Ba2YBiO6 [R-3] (at 300 K) was studied in DFT-r2SCAN, where its C_V per unit volume equals 2.21 MJ/(m³ K) and its force from third-order IFCs as % of that from second-order IFCs at classical thermal displacements equals 15. Within DFT-r2SCAN, Sc2(HPO3)3 [P63/m] (at 300 K) is found to have a C_V per unit volume of 1.75 MJ/(m³ K). Within r²SCAN+U, CoP2O6 [C2/c] (at 300 K) is found to have a C_V per unit volume of 2.22 MJ/(m³ K). Within DFT-r2SCAN, KSn4(PO4)3 [R3c] (at 300 K) is found to have a C_V per unit volume of 1.71 MJ/(m³ K). SrB5O7F3 [Cmc21] (at 600 K) was studied in DFT-r2SCAN, where its C_V per unit volume equals 3.04 MJ/(m³ K).